Calculated properties

Hg$_{3}$Cd$_{3}$Se$_{2}$Te$_{4}$ (space group P3m1, no. 156); DFT-PBE; volume of the conventional unit cell (12 atoms): 413.2 Å³
VTa3Nb2C6 (space group P3m1); AM05; volume of the conventional unit cell: 126.9 Å³; number of formula units Z: 1; volume per atom: 10.57 Å³